DFT-PBEsol gives Sr$_{3}$Mg$_{4}$Y [#123] an electronic density of states near the Fermi level (within about 0.4 eV) of 0.910 states/eV per atom.
DFT-r2SCAN predicts that Mn$_{2}$CoPtNi$_{2}$Al$_{2}$ [#115] has an electronic density of states near the Fermi level (within about 0.4 eV) of 0.362 states/eV per atom, a spin polarization near E$_{F}$ of -0.33 % and a maximum local spin moment of 3.556 μB.
r2SCAN+SOC gives Sc2SbS [C2/m] an electronic density of states near the Fermi level (within about 0.4 eV) of 0.451 states/eV per atom.
DFT (LDA) gives La$_{8}$Cu$_{2}$Ag [#12] an electronic density of states near the Fermi level (within about 0.4 eV) of 1.184 states/eV per atom.
DFT-HSE06 gives V$_{5}$Cr$_{3}$ [#155] an electronic density of states near the Fermi level (within about 0.4 eV) of 0.684 states/eV per atom, a highest Γ-point phonon frequency of the simulation cell of 323.3 cm-1 and an alloy formation energy referenced to the Pm$\bar{3}$n phases of chromium and vanadium of -25.06 meV atom⁻¹.
DFT (LDA) predicts that PdAu5Cu8 [Cmmm] has an electronic density of states near the Fermi level (within about 0.4 eV) of 0.288 states/eV per atom.
DFT-r2SCAN gives NiIn2 [Fm-3m] (remark: doubtful) an electronic density of states near the Fermi level (within about 0.4 eV) of 0.396 states/eV per atom.
rMS-RPBEl gives PtTeSe [#164] an electronic density of states near the Fermi level (within about 0.4 eV) of 0.348 states/eV per atom.
LAK predicts that YLu [#187] (3 + 3 superlattice) has an electronic density of states near the Fermi level (within about 0.4 eV) of 1.522 states/eV per atom.
DFT-r2SCAN predicts that antiperovskite Sc$_{3}$InC [#221] has an electronic density of states near the Fermi level (within about 0.4 eV) of 0.208 states/eV per atom.
DFT-r2SCAN predicts that ZrNb$_{3}$Ti$_{4}$Ge$_{4}$ [#38] has an electronic density of states near the Fermi level (within about 0.4 eV) of 0.640 states/eV per atom, a highest Γ-point phonon frequency of the simulation cell of 366.0 cm-1 and a mixing enthalpy with respect to I4/mmm NbTiGe and I4/mmm ZrTiGe of -2.414 meV atom⁻¹.
rev-vdW-DF2 predicts that PtPd3Te8 [C2/m] has an electronic density of states near the Fermi level (within about 0.4 eV) of 0.454 states/eV per atom.
DFT (LDA) gives Nb4MoGa [P4/mcc] an electronic density of states near the Fermi level (within about 0.4 eV) of 1.112 states/eV per atom.
DFT-r2SCAN predicts that a neutral Ti vacancy in CrTiHfN3 [P3m1] (24-atom cell) (remark: not the ground state) has an electronic density of states near the Fermi level (within about 0.4 eV) of 0.213 states/eV per atom, a spin polarization near E$_{F}$ of -6.20 %, a net spin magnetisation per cell of 10.89 μB and a maximum local spin moment of 2.483 μB.
DFT-PBEsol gives PtAl [P2/m] (remark: doubtful: it relaxed to a cell whose proportions differ from the given one's by over 8%) an electronic density of states near the Fermi level (within about 0.4 eV) of 0.345 states/eV per atom and a highest Γ-point phonon frequency of the simulation cell of 306.0 cm-1.
DFT-r2SCAN predicts that monoclinic InGaAl2N3As [Pm] has an electronic density of states near the Fermi level (within about 0.4 eV) of 0.083 states/eV per atom, a highest Γ-point phonon frequency of the simulation cell of 603.2 cm-1 and a mixing enthalpy with respect to Pm Ga$_{2}$Al$_{2}$N$_{3}$As and Pm In$_{2}$Al$_{2}$N$_{3}$As of 57.57 meV atom⁻¹.
LDA+U predicts that NbVBr$_{6}$ [#139] has an electronic density of states near the Fermi level (within about 0.4 eV) of 0.626 states/eV per atom and a maximum local spin moment of 2.538 μB.
SCAN gives LiBi$_{3}$O$_{8}$ [#12] an electronic density of states near the Fermi level (within about 0.4 eV) of 0.111 states/eV per atom.
DFT-PBEsol gives MgCu7S5Se3 [P3m1] (+1.5% biaxial strain in the (0001) plane, other dimensions held) an electronic density of states near the Fermi level (within about 0.4 eV) of 0.770 states/eV per atom, an E$_{strain}$ of 4.123 meV atom⁻¹ and an average in-plane stress (σ$_{xx}$ + σ$_{yy}$)/2 (tensile > 0) of 2.460 GPa.
DFT-r2SCAN gives Zr substituting for Ti (14-fold site) in Ti3SiC [Cmcm] (1 in 18) an electronic density of states near the Fermi level (within about 0.4 eV) of 0.547 states/eV per atom.
DFT-HSE06 gives Vac$_{Zn}^{0}$ in ZnNi$_{2}$Se$_{4}$ [#141] (28-atom cell) an electronic density of states near the Fermi level (within about 0.4 eV) of 0.503 states/eV per atom.
HSE06+D3(BJ) predicts that ZrTaSn2S8 [P2/m] (-1.2% biaxial strain in the (100) plane) has an electronic density of states near the Fermi level (within about 0.4 eV) of 0.110 states/eV per atom.
rVV10 predicts that ReNb$_{2}$WSe$_{8}$ [#25] has an electronic density of states near the Fermi level (within about 0.4 eV) of 0.320 states/eV per atom.
HSE03 gives TaPtSi [#62] an electronic density of states near the Fermi level (within about 0.4 eV) of 0.425 states/eV per atom.